Computed values

We ran r²SCAN+U on Fe₂SiO₄F in #15 and found that its max. AM spin splitting is 0.72 eV, its mean altermagnetic band splitting is 0.264 eV and its energy of the lowest non-altermagnetic order relative to the lowest altermagnetic order is 17.2 meV per magnetic atom.
We ran r2SCAN on CoBrCl in #31 and found that its max. AM spin splitting is 0.31 eV, its mean altermagnetic band splitting is 0.047 eV and its energy of the lowest non-altermagnetic order relative to the lowest altermagnetic order is 11.5 meV per magnetic atom.